Calculated properties

| Formula | Space group | Theory | Volume of the unit cell (Z = 4) [Å³] |
|---|---|---|---|
| UFeS3 | Cmcm, No. 63 | DFT-PBEsol | 316.8 |